[DFT-LDA] orthorhombic As2LaPd2 (Fmmm, orthorhombic): cell volume = 373.4 Å³, number of atoms in the cell = 20
[B3LYP] inverse Heusler CoFe2Ga: cell volume = 203.0 Å³, number of atoms in the cell = 16
[r2SCAN+rVV10] MnZn2As2 (P-3m1): cell volume (5 atoms) = 91.75 Å³
[DFT (r2SCAN)] monoclinic AsLaSeSr (C2, monoclinic): cell volume = 977.1 Å³, number of atoms in the cell = 32, volume per atom = 30.53 Å³
[r2SCAN+rVV10] Rb2Te2 (Pbam): cell volume (Z = 4) = 620.0 Å³
[MACE-MPA-0 (machine-learned potential)] rhombohedral AlBr2Cl2Cs (R3m, rhombohedral): cell volume (hexagonal axes) = 558.8 Å³, number of formula units Z = 3, volume per atom = 31.04 Å³
[DFT (PBE)] monoclinic ordered BaSnHf1.5Zr0.5O6 (Cm, monoclinic): cell volume (40 atoms) = 593.3 Å³
[DFT (PBEsol)] trigonal F6InNaSr (P312, trigonal): cell volume (Z = 1) = 143.3 Å³, volume per atom = 15.92 Å³